Q: What does r²SCAN give for Ce2Hf2O5S2 (I4/mmm)?
A: The me* is 0.89 m_e.

Task: estimate the r²SCAN+rVV10 and HSE06 result for Eu4OCl6 (#186).
Answer: εs 8

Task: estimate the r²SCAN result for ZnIrCoV (#216) (remark: metallic, and in good metals electrons carry most of the heat).
Answer: K/μ 2.75, compressional wave velocity 5.30 km s⁻¹, transverse sound velocity 2.62 km s⁻¹, average acoustic velocity 2.94 km s⁻¹, Debye temperature θD 375 K and lower limit of lattice thermal conductivity 1.1 W/m-K

Task: estimate the HSE06 + SOC result for holes in InYBa3S6 (#167).
Answer: thermoelectric power (TEP) at 900 K with doping of 1e+18 per cubic centimetre 794 μV/K, thermoelectric power (TEP) at 900 K with doping of 1e+19 per cubic centimetre 595 μV/K, thermoelectric power (TEP) at 900 K with doping of 1e+20 per cubic centimetre 397 μV/K and thermoelectric power (TEP) at 900 K with doping of 1e+21 per cubic centimetre 202 μV/K

Q: What does HISS give for a Cl atom occupying an O lattice site (5-fold site) in GdFeO3-type TiYO3 (1 in every 24 substituted)?
A: The calculated widest DOS gap near the Fermi level EF is 1.573 eV, the calculated E_LUMO − E_HOMO is 1.212 eV, the total magnetic moment per cell is 9 Bohr magnetons and the largest on-site spin moment is 1.182 Bohr magnetons.
Experiment gives undoped TiYO3 (orthorhombic perovskite, Pnma) a band gap of 1.0 eV (Mott gap).

Task: estimate the r²SCAN+rVV10 result for a-Hf0.54Sc0.46O0.708N0.708 (remark: a learned potential made the glass).
Answer: optical relative permittivity ε_opt 5.86 and static dielectric constant 24.4

Task: estimate the LDA result for WH (P63/mmc) (-3% biaxial strain in the (0001) plane).
Answer: minimum optical phonon frequency ω_min at the Γ point (imaginary modes negative) 150.6 cm⁻¹

Q: What does HSE06 give for MoLiNaBr6 (#163)?
A: The calculated band gap is 0.9 eV.

Q: What does r²SCAN+rVV10 give for SnPuLi2Br8 (#2)?
A: The ΔEf is -1.4 eV atom⁻¹.

Task: estimate the r²SCAN+rVV10 result for Y6Sb3As2Te (#12).
Answer: mean energy of the filled tellurium 5p states measured from the Fermi level -4.24 eV

Task: estimate the r²SCAN result for the Fe2LaSi2 (001) surface (#139) (top layer half a layer of La, then Si).
Answer: isotropic surface stress f (tensile positive) 1.0 N/m

Q: What does r²SCAN+rVV10 with HSE06 band edges give for a vacancy on the F sublattice in WOF4 (#79)?
A: The zero-phonon line energy E_ZPL for capture of a hole by the defect with charge 0 is 4.55 eV, the reorganisation energy λ for hole capture by a centre of charge 0 is 1.25 eV, the mean phonon energy of the q → q + 1 hole-capture transition with q = 0 is 68 meV, the lower limit on the Huang–Rhys factor for hole capture by a center of charge 0 is 18.3, the classical barrier for nonradiative hole capture in charge state 0 is 2.18 eV and the luminescence band maximum for radiative capture of a hole by the defect with charge 0 is 3.30 eV.

Q: What does r²SCAN+rVV10 with HSE06 band edges give for Mg on Ga's site in defect chalcopyrite ZnGa2Te4 (I-4) (site 2c at 0 0.5 0.25)?
A: The charge-state transition level (0/−) referenced to the VBM is 0.05 eV and the charge-state transition level (0/−) under the CBM is 1.76 eV.

Q: What does r²SCAN+rVV10 give for HgMgCaCl6 (#163)?
A: The Mg quadrupolar coupling constant CQ (absolute value) is 0.174 MHz, the highest-frequency Mg NQR line is 0.052 MHz, the main component Vzz of the EFG tensor at Cl is -8.79 ×10²¹ V/m², the electric field gradient asymmetry η at the chlorine nucleus is 0.55, the Cl quadrupolar coupling constant CQ (absolute value) is 17.4 MHz and the highest-frequency Cl NQR line is 9.12 MHz.

Q: What does r²SCAN give for Sn2Ru2SrB (#123)?
A: The dip position in the reflection spectrum is 560 nm and the dip reflectivity R_dip is 40 %.

Task: estimate the r²SCAN+U shifted to the HSE06 gap result for Mn6O7F5 (Amm2).
Answer: calculated offset of the absorption onset above the band gap 0.24 eV, E_onset (direct absorption, α = 10/μm) 2.94 eV, direct absorption coefficient at 589 nm 0.00 per μm and ideal solar cell efficiency for a 0.5 μm thick absorber with direct absorption only 11.3 %

Task: estimate the N12 result for CuCaO2 (#65).
Answer: calculated band gap 0.0 eV
Measurements on CuCaO2 (P4/mmm) find a band gap of 1.5 eV.

Q: What does HSE06 give for NaHoCr2O8 (I-4m2) (remark: 4f levels left out)?
A: The calculated direct gap Eg^dir is 3.48 eV.

Task: estimate the DD-RSH-CAM result for O vacancy in PoO2 (Fm-3m).
Answer: charge-state transition level (2+/0) referenced to the VBM 2.35 eV and charge-state transition level (2+/0) under the CBM 0.48 eV

Q: What does PET-MAD-S 1.6+D3(BJ) (machine-learned potential) give for Cd5HgSe3Te3 (P3m1)?
A: The minimum optical phonon frequency ω_min at the Γ point (imaginary modes negative) is 13.08 cm⁻¹, the average lattice thermal conductivity at 300 K is 1.242 W/m-K, the lattice thermal conductivity κ⊥ (normal to c) at 300 K is 1.308 W/m-K, the phonon thermal conductivity along the c-axis at 300 K is 1.110 W/m-K and the average κL at 300 K (isotopically pure) is 1.249 W/m-K.

Task: estimate the HSE06 result for CoPO5H (#2).
Answer: calculated direct gap Eg^dir 2.10 eV

Task: estimate the HISS+SOC result for Mo2Ti3Nb4 (#164) (constrained to the Nb4W3Mo2 lattice).
Answer: calculated band gap 0.0 eV

Q: What does r²SCAN+rVV10 with HSE06 band edges give for cubic BaMoO3 (110) on fluorite ThO2 (110) (remark: this method failed a lab check: a barrier's change between two metals on one substrate)?
A: The electron Schottky barrier is 2.33 eV and the hole Schottky barrier is 3.70 eV.

Q: What does r²SCAN give for Al2Sr3Si2 (#71)?
A: The ωp is 2.3 eV, the Fermi-surface rms of the electron group velocity is 0.47 ×10⁶ m/s, the spin-summed Fermi-level DOS is 0.26 per eV per atom, the dimensionless electron–phonon coupling (EPC) strength λ is 0.26, the electron-phonon coupling parameter for transport is 0.27 and the phonon energy ħω where cumulative λtr(ω) reaches λtr/2 is 20 meV.